Computed values

compound; space group; functional; remark; result
Ti-Nb-Cr compound Ti₃Nb₂Cr₂; No. 12; DFT-HSE06; -; "cell volume 216.8 Å³; number of atoms in the cell 14"
ZrNbS₄ (zirconium niobium sulfide); No. 10; optB88-vdW; -; "cell volume 126.4 Å³; number of atoms in the cell 6"
TlCaF₃ (thallium calcium fluoride); No. 160; DFT-HSE06; -; "cell volume (hexagonal axes) 273.6 Å³; number of atoms in the cell 15"
GeTiO₄; No. 150; DFT-PBEsol; -; "cell volume 233.2 Å³; number of atoms in the cell 12; volume per atom 19.43 Å³"
Sc-Hf-Os compound Sc₄Hf₃Os₅; No. 123; DFT-r2SCAN; -; "cell volume (Z = 1) 221.4 Å³; volume per atom 18.45 Å³"
SrSnI₂ (strontium tin iodide); No. 164; DFT-PBEsol; -; "cell volume (Z = 1) 150.4 Å³; volume per atom 37.60 Å³"
Ga₄GeSiAs₄; No. 44; r²SCAN+rVV10; -; "cell volume 444.2 Å³; number of formula units Z 2"
atokite (Pd₃Sn); -; DFT (LDA); -; "cell volume 61.10 Å³; number of atoms in the cell 4"
Ni-Ga-Al compound Ni₄GaAl₃; No. 123; DFT-PBEsol; -; "cell volume (8 atoms) 94.03 Å³; volume per atom 11.75 Å³"
rutile-type iridium(IV) oxide; -; DFT-PBEsol; -; cell volume (6 atoms) 63.26 Å³
Cu-Zn compound Cu₃Zn; No. 25; DFT-r2SCAN; -; cell volume (4 atoms) 47.63 Å³
Hf-Ru-Zn compound HfRu₆Zn; No. 187; DFT-r2SCAN; -; cell volume (Z = 1) 115.0 Å³
Cs3LiAgCuTeS2; P21/m; HSE06+D3; -; "cell volume (18 atoms) 492.8 Å³; volume per atom 27.38 Å³"
Ti₂BN; No. 8; DFT-r2SCAN; -; "cell volume (32 atoms) 326.7 Å³; volume per atom 10.21 Å³"
Hf₂Sb₃Te; No. 8; r²SCAN+rVV10; -; "cell volume 295.0 Å³; number of atoms in the cell 12; volume per atom 24.58 Å³"
Na₇LiPt₈As₈S₁₆; No. 1; rev-vdW-DF2; -; "cell volume 870.4 Å³; number of atoms in the cell 40; volume per atom 21.76 Å³"
Cd₂LaS₃ (cadmium lanthanum sulfide); No. 164; PET-OMat-S (machine-learned potential); doubtful: it relaxed to a cell whose proportions differ from the given one's by over 8%; "cell volume 147.4 Å³; number of atoms in the cell 6"
AgIn₃As₂Te₂; No. 115; PET-MAD-S 1.6 (machine-learned potential); -; "cell volume 248.4 Å³; number of formula units Z 1"
Bi₂OS₂; No. 36; DFT-r2SCAN; -; "cell volume 454.2 Å³; number of formula units Z 4"
Hg2Zn8SeS5Te4; R3m; DFT-PBEsol; doubtful: the k-mesh, or the interpolation on it, may be too coarse; "cell volume (hexagonal axes) 1457 Å³; number of formula units Z 3"
Ti-Nb-Ir-Cu compound Ti₂Nb₂IrCu; No. 123; DFT-r2SCAN; -; "cell volume 94.92 Å³; number of formula units Z 1"
Co-Pt-Rh compound Co₂PtRh₁₂; No. 87; DFT-HSE06; -; cell volume (30 atoms) 407.1 Å³
Ir-Ru compound IrRu₃; No. 194; r²SCAN+rVV10; -; "cell volume 108.4 Å³; number of formula units Z 2"
KGdZr₄S₆ (potassium gadolinium zirconium sulfide); No. 164; DFT-r2SCAN; -; "cell volume 241.8 Å³; number of atoms in the cell 12"
Al₅AsSb₄; No. 160; PET-OMat-S (machine-learned potential); -; "cell volume (hexagonal axes) 865.5 Å³; number of atoms in the cell 30"
Pb2IrRhN2; Pmmm; HISS; -; cell volume (Z = 1) 111.8 Å³
Fe-Co-Al compound Fe₂Co₃Al; No. 123; EAM (force field); -; "cell volume 71.48 Å³; number of formula units Z 1"
MgHfSe₂ (magnesium hafnium selenide); No. 194; r²SCAN+rVV10; -; "cell volume (8 atoms) 156.9 Å³; volume per atom 19.61 Å³"
Ti₃BN; No. 12; DFT-r2SCAN; -; "cell volume 232.2 Å³; number of atoms in the cell 20"
CaMgSn₂N₄ (calcium magnesium tin nitride); No. 166; DFT-r2SCAN; -; cell volume (hexagonal axes, 24 atoms) 291.1 Å³
Zr₁₆Si₄C₅N₁₅; No. 156; DFT-r2SCAN; -; "cell volume 473.6 Å³; number of formula units Z 1"
PtSi2P4; Pna21; r²SCAN+rVV10; -; cell volume (Z = 8) 894.3 Å³